Simulation summary

CaSnSeO6 (No. 149) by RPA@r2SCAN => formation energy -1.74 eV/atom
FrH2AsO4 (No. 43) by r2SCAN meta-GGA => As-site V_zz -9.72 ×10²¹ V/m², As-site field-gradient asymmetry parameter 0.58, As quadrupolar coupling constant C_Q (absolute value) 73.1 MHz, highest ν_NQR(As) 38.5 MHz
LiSrSb(001) surface (No. 62), outermost layer Sr, subsurface Sb, from the bulk band edges by r2SCAN+rVV10 => surface IP 2.26 eV
ScTa2C3 (Immm) by r2SCAN meta-GGA => volumetric mass density 10.77 g/cm^3, decomposition energy (negative if stable) -10 meV atom⁻¹, energy of cohesion 7.93 eV/atom, N(E_F) 0.23 per eV per atom
Sc2Zn5Hg (No. 38), lattice fixed to that of Sc2Zn5In by r2SCAN meta-GGA => ⟨d_NN⟩ 2.757 Å, average Hg-site bond length (12 nearest neighbors) 2.929 Å
CoPdAs (No. 216) by PET-OMat-S (machine-learned potential) => volume 15.2 Å^3/atom
Sc5SnS4 (No. 87) by r2SCAN meta-GGA => Sc 3d projected DOS at the Fermi level (states/eV per Sc atom) 0.73, Sn 5s projected DOS at the Fermi level (states/eV per Sn atom) 0.006, Sn 5p projected DOS at the Fermi level (states/eV per Sn atom) 0.18, S 3p projected DOS at the Fermi level (states/eV per S atom) 0.056
In4SnSe8 (No. 160), at T = 300 K by r2SCAN+rVV10 => frequency at which the normalised accumulated lattice thermal conductivity reaches 50% 22 cm^-1, frequency at which the normalised accumulated lattice thermal conductivity reaches 90% 60 cm^-1
4H-silicon carbide, Ge replacing Si neighboring a Si antisite on the C site by r2SCAN meta-GGA (remark: Ge_Si–Si_C(0) can rearrange into a lower defect) => E_bind (energy released on pairing) for Ge_Si^{0} + Si_C^{0} -> (Ge_Si-Si_C)^{0} 0.12 eV
Sn2SiGeO8 (No. 119) by HISS => electron effective mass m* 0.30 m₀
AgCuAl2 (No. 8) by EAM (force field) (remark: doubtful: it relaxed to a cell whose proportions differ from the given one's by over 8%) => lowest zone-center optical phonon frequency (negative if imaginary) 93.67 cm^-1
CaAg3Si2 (No. 65) by DFT (PBEsol) => density of states within about 0.2 eV of the Fermi energy 0.306 states/eV per atom, polycrystalline shear modulus in the Voigt-Reuss-Hill approximation 38.45 GPa, Hill-averaged Young's modulus 100.7 GPa, direction-averaged ω_p 5.862 eV, orientationally averaged ρλ figure of merit 13.18 10⁻¹⁶ Ω m², Poisson's ratio ν_H in the Hill approximation 0.309
Rb2CdTiO4 (No. 82), lattice fixed to that of K2CdTiO4 by HSE06 hybrid DFT (remark: doubtful: it relaxed to a cell whose proportions differ from the given one's by over 8%) => incompressibility 59 GPa
TlTeS (No. 14) by r2SCAN meta-GGA => reflectance R at λ = 589 nm 44.78 %, refractive index n (λ = 589 nm) 4.104, k at 589 nm 1.917, refractive index n (λ = 193 nm) 1.672, k at 193 nm 1.637
Na2In2(HPO4)4·H2O (P-1) by r2SCAN shifted to the HSE06 gap => direct absorption edge (α = 1 μm⁻¹) 6.80 eV, calculated absorption onset relative to the band gap 0.81 eV, direct absorption edge (α = 10 μm⁻¹) 7.59 eV, α_direct at λ = 589 nm 0.00 per μm, photovoltaic efficiency limit of a 0.5 μm film from direct optical transitions 0.0 %
molybdenum borocarbide (No. 63) by phonons alone in r2SCAN, at 300 K => electron mean free path λ at room temperature (r2SCAN, with any SOC correction) 3.9 nm, ρ_ph(300 K) from r2SCAN with any SOC correction 42.68 micro-ohm cm
Na4LiIO6 (No. 12) by r2SCAN meta-GGA => electron mass 7° off the [101] direction 0.48 m₀, effective electron mass in the b direction 0.63 m₀, electron mass 6° off the [10−1] direction 0.64 m₀
Mg2Te3O8 (No. 15), at T = 300 K by r2SCAN meta-GGA => phonon thermal conductivity 3.2 W m⁻¹ K⁻¹, κ_L (isotopically pure) 3.2 W m⁻¹ K⁻¹, lattice thermal conductivity of a polycrystal with 100 nm grains 2.4 W m⁻¹ K⁻¹, lattice thermal diffusivity (D_lat) 1.5 mm²/s, C_V/V 2.16 MJ/(m³ K), heat-capacity-weighted anharmonic phonon linewidth as a percentage of frequency 2.3
CrVS3 (No. 11), at T = 600 K by r2SCAN meta-GGA => frequency at which the normalised accumulated lattice thermal conductivity reaches 50% 73 cm^-1, frequency at which the normalised accumulated lattice thermal conductivity reaches 90% 177 cm^-1
Y2Cu4GaSi3 (P-4m2) by r2SCAN meta-GGA => real part of the dielectric constant at a wavelength of 633 nm 3.4, optical dielectric constant (imaginary part, 633 nm) 16
Sc3Ge6N11 (P4bm) by HSE06 hybrid DFT => calculated direct band gap 3.76 eV
Tm2S3 (Ia-3) by HSE06 hybrid DFT (remark: 4f levels left out) => calculated direct band gap 3.19 eV
ScSiTe (No. 164) by r2SCAN+D4 => volumetric mass density 4.56 g/cm^3, decomposition energy (negative if stable) 231 meV atom⁻¹, N(E_F) 0.21 per eV per atom
RbRhSeS (No. 160) by r2SCAN meta-GGA => calculated direct band gap 1.35 eV
PtCu4Si (No. 12) by HSE06 hybrid DFT => calculated electronic band gap 0.00 eV
HfAg4Zn5 (No. 123) by r2SCAN meta-GGA => Hf 5d projected DOS at the Fermi level (states/eV per Hf atom) 1.22, Ag 4d projected DOS at the Fermi level (states/eV per Ag atom) 0.036, Zn 3d projected DOS at the Fermi level (states/eV per Zn atom) 0.009
ZnCoGeO4 (No. 91) by r2SCAN+U => max. atomic-sphere spin moment m_s 2.59 μB, energy of the lowest competing magnetic order relative to the lowest altermagnetic order -2.8 meV per magnetic atom
Cs3(B12H12)Cl (No. 166), holes by HSE06 + SOC => S (300 K, doping 1e+18 cm⁻³) 768 uV/K, S (300 K, doping 1e+19 cm⁻³) 570 uV/K, S (300 K, doping 1e+20 cm⁻³) 371 uV/K, S (300 K, doping 1e+21 cm⁻³) 175 uV/K
Ba4LiAg3Cu4As8 (No. 121) by MS0 (remark: doubtful: it includes the strain energy of another functional's geometry) => formation energy -0.63 eV/atom
OsO(PO4) (No. 15) by r2SCAN meta-GGA => ΔE to next VB (same spin) 0.00 eV
SrAu4Zn (No. 12) by r2SCAN meta-GGA => average Sr Bader charge 1.49 e, average Au Bader charge -0.49 e, average Zn Bader charge 0.47 e
Cs2SrV4O12(100) surface (No. 123), outermost layer a half-occupied layer of CsSr, subsurface 4 O, from the bulk band edges by r2SCAN meta-GGA => surface IP 4.80 eV